Ti4ZrRh (P4/mmm, #123), lattice fixed to that of Hf4ZrRh | GGA-PBEsol (remark: doubtful) | (ρλ)_c 31.69 10⁻¹⁶ Ω m²
SrIr2As2 (I4/mmm), on the lattice of SrNi2As2 | GGA-PBEsol | (ρλ)_c 12.83 10⁻¹⁶ Ω m²